Calculated properties

Al1 Cu1 Pd2 Sc4 (R-3m); r2SCAN meta-GGA; optical reflectivity R at 450 nm 34 %; optical reflectivity R at 550 nm 37 %; optical reflectivity R at 633 nm 45 %; optical reflectivity R at 650 nm 46 %
Ba9Ge3N2 (P-3m1); r2SCAN meta-GGA; optical reflectivity R at 450 nm 37 %; optical reflectivity R at 550 nm 51 %; optical reflectivity R at 633 nm 41 %; optical reflectivity R at 650 nm 41 %
Ir2 Pt1 Rh5 (I4/mmm); r2SCAN meta-GGA; optical reflectivity R at 450 nm 77 %; optical reflectivity R at 550 nm 81 %; optical reflectivity R at 633 nm 81 %; optical reflectivity R at 650 nm 81 %
Fe1 Mn3 Mo2 (P63/mmc); r2SCAN meta-GGA; optical reflectivity R at 450 nm 61 %; optical reflectivity R at 550 nm 63 %; optical reflectivity R at 633 nm 62 %; optical reflectivity R at 650 nm 62 %
ScRhIrZn (F-43m); r2SCAN meta-GGA; optical reflectivity R at 450 nm 42 %; optical reflectivity R at 550 nm 54 %; optical reflectivity R at 633 nm 55 %; optical reflectivity R at 650 nm 56 %
Mg5 Sr3 Zn6 (Immm); r2SCAN meta-GGA; optical reflectivity R at 450 nm 61 %; optical reflectivity R at 550 nm 65 %; optical reflectivity R at 633 nm 66 %; optical reflectivity R at 650 nm 67 %
Ir1 Nb2 Ta1 (Ama2); r2SCAN meta-GGA; optical reflectivity R at 450 nm 63 %; optical reflectivity R at 550 nm 63 %; optical reflectivity R at 633 nm 64 %; optical reflectivity R at 650 nm 65 %
Ag1 In3 La1 (C2/m); r2SCAN meta-GGA; optical reflectivity R at 450 nm 65 %; optical reflectivity R at 550 nm 66 %; optical reflectivity R at 633 nm 66 %; optical reflectivity R at 650 nm 66 %
fluorite AmO2; r2SCAN meta-GGA; optical reflectivity R at 450 nm 11 %; optical reflectivity R at 550 nm 6 %; optical reflectivity R at 633 nm 12 %; optical reflectivity R at 650 nm 16 %
As3 Ca2 Ni4 Pd1 (P-4m2); r2SCAN meta-GGA; optical reflectivity R at 450 nm 48 %; optical reflectivity R at 550 nm 52 %; optical reflectivity R at 633 nm 56 %; optical reflectivity R at 650 nm 56 %
Mg2Pt3Ga2 (R-3m); r2SCAN meta-GGA; optical reflectivity R at 450 nm 51 %; optical reflectivity R at 550 nm 61 %; optical reflectivity R at 633 nm 63 %; optical reflectivity R at 650 nm 62 %
La1 O1 Ru1 Sb1 (P4/nmm); r2SCAN meta-GGA; optical reflectivity R at 450 nm 41 %; optical reflectivity R at 550 nm 40 %; optical reflectivity R at 633 nm 52 %; optical reflectivity R at 650 nm 53 %